First-principles data

compound, space group, theory, HSE06 E_vac − E_VBM at the most stable surface [eV], surface HSE06 electron affinity [eV]
Cu3NbTe2Se2(110), "Cmm2, #35", "HSE06, as a correction to r²SCAN+rVV10", 4.71, 3.16